[r2SCAN meta-GGA] BiNa₂F₅ (#38): net moment = 0.00 μB per atom
[optB86b-vdW] SnLu₂I₂ (#164): volume = 33.2 Å³ per atom